Computed values

Q: What does r²SCAN+U give for NiScAlO₄ (Imma, no. 74) (remark: without LO-TO splitting)?
A: The highest-frequency Γ mode without LO–TO splitting is 740 cm-1.

Task: estimate the r2SCAN result for Zr₃Ni₇P₄ (C2/m, no. 12).
Answer: ε2^inter(0.5 eV) 52, ε2^inter(0.75 eV) 34, ε2^inter(1 eV) 28, ε2^inter(1.25 eV) 29, ε2^inter(1.5 eV) 24 and ε2^inter(2 eV) 21

Q: What does r2SCAN give for ZrFe5B2 (Immm)?
A: The electronic density of states at the Fermi level N(EF) is 0.31 per eV per atom.

Q: What does r2SCAN give for GdCo₃B₂ (P6/mmm, no. 191)?
A: The mean onsite force constant of the gadolinium atoms is 148 N/m, the mean onsite force constant of the cobalt atoms is 212 N/m and the mean onsite force constant of the boron atoms is 167 N/m.

Q: What does r²SCAN+SOC give for holes in chalcostibite CuSbS2 (Pnma) (remark: The undoped crystal's own electrons and holes change the coefficient by 10 μV/K or more up to 10¹⁹ per cm³ at 900 K, and the second set's often at heavier doping and lower temperature too. Those values, of which some even have their sign reversed, hang on the gap, and on giving electrons and holes the same relaxation time. r2SCAN usually makes a gap too narrow)?
A: The absolute Seebeck coefficient S(T = 600 K) at doping level N = 1e+18 cm⁻³ is 742 uV/K, the absolute Seebeck coefficient S(T = 600 K) at doping level N = 1e+19 cm⁻³ is 548 uV/K, the absolute Seebeck coefficient S(T = 600 K) at doping level N = 1e+20 cm⁻³ is 351 uV/K and the absolute Seebeck coefficient S(T = 600 K) at doping level N = 1e+21 cm⁻³ is 168 uV/K.

Task: estimate the HSE06+SOC result for holes in spinel magnesium orthogermanate.
Answer: absolute Seebeck coefficient S(T = 600 K) at doping level N = 1e+18 cm⁻³ 825 uV/K, absolute Seebeck coefficient S(T = 600 K) at doping level N = 1e+19 cm⁻³ 626 uV/K, absolute Seebeck coefficient S(T = 600 K) at doping level N = 1e+20 cm⁻³ 429 uV/K and absolute Seebeck coefficient S(T = 600 K) at doping level N = 1e+21 cm⁻³ 234 uV/K

Q: What does HSE06 give for KTlAl₂Cl₈ (R3̄, no. 148)?
A: The calculated direct gap Eg^dir is 6.61 eV, the calculated Eg^SOC is 5.99 eV and the calculated direct gap Eg,dir with spin-orbit coupling included is 6.04 eV.

Task: estimate the r²SCAN+rVV10 result for Au2Sn2O3 (Pmn21).
Answer: calculated density 10.73 g/cm^3, decomposition energy ΔEd (compound minus competing phases) 46 meV per atom, cohesive energy of the solid 4.53 eV per atom and N(EF) 0.11 per eV per atom

Q: What does r²SCAN+SOC give for electrons in Ba₂GeS₄ (Pnma, no. 62)?
A: The absolute Seebeck coefficient S(T = 600 K) at doping level N = 1e+18 cm⁻³ is -594 uV/K, the absolute Seebeck coefficient S(T = 600 K) at doping level N = 1e+19 cm⁻³ is -396 uV/K, the absolute Seebeck coefficient S(T = 600 K) at doping level N = 1e+20 cm⁻³ is -209 uV/K and the absolute Seebeck coefficient S(T = 600 K) at doping level N = 1e+21 cm⁻³ is -68 uV/K.

Q: What does r²SCAN+rVV10 give for TlCeZnTe3 (Cmcm)?
A: The density of states effective mass for electrons is 15 m₀, the CB effective density of states at room temperature is 1.5e+21 cm⁻³, the separation between the lowest conduction band and the next one of the same spin is 0.00 eV, the DOS effective mass m*_DOS (holes) is 29 m₀, the valence-band effective DOS at room temperature is 3.9e+21 cm⁻³ and the E(VB) − E(VB−1) in the spin channel of the valence-band maximum is 0.00 eV.

Q: What does HSE06+SOC give for holes in ZnGa₂Te₂S₂ (P1, no. 1)?
A: The absolute Seebeck coefficient S(T = 600 K) at doping level N = 1e+18 cm⁻³ is 617 uV/K, the absolute Seebeck coefficient S(T = 600 K) at doping level N = 1e+19 cm⁻³ is 419 uV/K, the absolute Seebeck coefficient S(T = 600 K) at doping level N = 1e+20 cm⁻³ is 231 uV/K and the absolute Seebeck coefficient S(T = 600 K) at doping level N = 1e+21 cm⁻³ is 92 uV/K.

Q: What does r²SCAN shifted to the HSE06 gap give for high-pressure orthorhombic iron tetraphosphide?
A: The refractive index along the a axis at 589 nm is 4.52, the index of refraction along b at a wavelength of 589 nm is 4.17 and the n (E ∥ c, λ = 589 nm) is 4.39.

Q: What does r²SCAN with HSE06 band edges give for a substitutional N impurity at the O site (N_O) in ilmenite-type magnesium metasilicate?
A: The spectral width of the emission at room temperature (e⁻ capture, initial q = 0) is 0.84 eV.

Task: estimate the r2SCAN result for MgAu₂Al (P4/mmm, no. 123).
Answer: modulus of rigidity 32.6 GPa, elastic modulus 89.6 GPa, Poisson coefficient 0.37, calculated density 11.1 g/cm^3, bulk modulus under hydrostatic loading 116 GPa and elastic anisotropy index Aᵁ 2.6

Q: What does PBEsol give for W₂IrPt (P4/mmm, no. 123)?
A: The incompressibility is 349 GPa.

Task: estimate the r²SCAN+rVV10 result for amorphous O₆₃.₆₄Si₁₈.₁₈Y₁₈.₁₈ (remark: a learned potential made the glass; this method failed its lab check; its conductivities tend to be low).
Answer: Allen–Feldman κ at 100 K 0.412 W/(m K), Allen–Feldman κ at 150 K 0.549 W/(m K), Allen–Feldman κ at 200 K 0.640 W/(m K), Allen–Feldman κ at 250 K 0.703 W/(m K), Allen–Feldman κ at 400 K 0.810 W/(m K) and Allen–Feldman κ at 500 K 0.847 W/(m K)